1. Co12Ti3Ta (Immm, no. 71): r2SCAN (remark: doubtful) unit cell volume (Z = 2) 382.2 Å³
2. AlIn7Sb7As (Pm, no. 6): PBEsol cell volume V 527.9 Å³, number of formula units Z 1
3. Ba2MgH6 (P-3m1): r2SCAN volume of the unit cell 126.9 Å³, number of atoms in the cell 9, volume per atom 14.10 Å³
4. ZnBaGe (P4/nmm, no. 129): r2SCAN unit cell volume (6 atoms) 158.9 Å³
5. NiSi (C2/m, no. 12): PBEsol unit-cell volume 98.94 Å³, number of atoms in the cell 8
6. LiNiAl (Fdd2): r2SCAN volume of the conventional unit cell (Z = 8) 288.2 Å³
7. Sn2Ti5S12 (P2/m, no. 10): PBEsol volume of the unit cell (19 atoms) 389.5 Å³
8. CuCOBr (Pmn2_1, no. 31): LDA unit-cell volume 143.8 Å³, number of formula units Z 2
9. Sc2SiS (P6_3/mmc, no. 194): PBEsol unit cell volume (Z = 2) 148.5 Å³
10. HgAg2GeTeSe3 (Cm, no. 8): r²SCAN+rVV10 unit cell volume (16 atoms) 433.9 Å³
11. GaInSSe (R3m, no. 160): rev-vdW-DF2 cell volume V (hexagonal axes) 306.3 Å³, number of atoms in the cell 12
12. Mn2Fe5Co (Imm2): PBEsol cell volume V (16 atoms) 158.9 Å³, volume per atom 9.930 Å³
13. BiGaIr2Nb2 (I-42d, no. 122): r2SCAN unit-cell volume (Z = 4) 469.2 Å³
14. Sc2CaO4 (Pnma, no. 62): r2SCAN cell volume 328.7 Å³, number of atoms in the cell 28
15. AlGa3As2P2 (Cm, no. 8): PBEsol unit cell volume 342.7 Å³, number of formula units Z 2
16. B27 TiSi: PET-OMat-S (machine-learned potential) conventional cell volume 119.6 Å³, number of atoms in the cell 8, volume per atom 14.95 Å³
17. BaNi2Sn2O7 (I4/mmm): HISS (remark: not the ground state) cell volume (24 atoms) 287.1 Å³, volume per atom 11.96 Å³
18. Co2FeBe (Fm-3m, no. 225): rev-vdW-DF2 conventional cell volume 158.5 Å³, number of formula units Z 4, volume per atom 9.909 Å³
19. MoLaMgTlO6 (F-43m, no. 216): PET-OMat-S (machine-learned potential) unit cell volume (40 atoms) 516.6 Å³
20. B2 MnNi (Pm-3m, no. 221): PET-OMat-S (machine-learned potential) cell volume V 24.71 Å³, number of atoms in the cell 2, volume per atom 12.35 Å³
21. Ir6WTi (P-6m2, no. 187): PBEsol conventional cell volume 113.5 Å³, number of formula units Z 1
22. NpCs2Cl6 (Fm-3m, no. 225): LDA+U volume of the conventional unit cell (Z = 4) 1060 Å³
23. AgLiPdY3 (I4/mmm, no. 139): HSE06 cell volume 564.2 Å³, number of atoms in the cell 24
24. LuNa2S2 (P-3m1, no. 164): r²SCAN+rVV10 unit cell volume 252.0 Å³, number of formula units Z 2
25. RuTi2ScN (I4/mcm, no. 140): SevenNet-0 (machine-learned potential) volume of the conventional unit cell (Z = 4) 295.0 Å³
26. KCs3H4 (Pm-3m, no. 221): HSE06 volume of the unit cell (8 atoms) 246.7 Å³, volume per atom 30.84 Å³
27. MoZrHf2Si2 (Fmm2, no. 42): HSE06 unit-cell volume 419.3 Å³, number of atoms in the cell 24, volume per atom 17.47 Å³
28. InPt2Sc (P6_3/mmc, no. 194): r2SCAN unit-cell volume (8 atoms) 149.4 Å³
29. Zr2TiN3 (P21/m): PBEsol conventional cell volume 132.0 Å³, number of atoms in the cell 12
30. ScRh6C2S2 (Pm): PET-OMAD-S (machine-learned potential) unit-cell volume (11 atoms) 144.1 Å³, volume per atom 13.10 Å³
31. Lu7Ni2Te2 (Imm2): r²SCAN+rVV10 volume of the conventional unit cell (22 atoms) 527.3 Å³, volume per atom 23.97 Å³
32. InGa2Al2P5 (Imm2): PBEsol cell volume V 424.7 Å³, number of formula units Z 2